DFT results

Formula, Space group, Theory, Result
ZnCaGe, P6̄m2, r²SCAN, mean atoms-in-molecules (AIM) basin volume for Ca 14.6 Å³; mean atoms-in-molecules (AIM) basin volume for Zn 20.3 Å³; mean atoms-in-molecules (AIM) basin volume for Ge 30.6 Å³
manganese aluminum, Pmma, r²SCAN, mean atoms-in-molecules (AIM) basin volume for Mn 15.7 Å³; mean atoms-in-molecules (AIM) basin volume for Al 12.2 Å³
CuIr₄Ti₅, P4/mmm, r²SCAN, mean atoms-in-molecules (AIM) basin volume for Ti 9.3 Å³; mean atoms-in-molecules (AIM) basin volume for Ir 21.2 Å³; mean atoms-in-molecules (AIM) basin volume for Cu 16.7 Å³
BaNiPdSb2, I-4m2, r²SCAN, mean atoms-in-molecules (AIM) basin volume for Ba 26.4 Å³; mean atoms-in-molecules (AIM) basin volume for Ni 16.7 Å³; mean atoms-in-molecules (AIM) basin volume for Pd 21.4 Å³; mean atoms-in-molecules (AIM) basin volume for Sb 27.8 Å³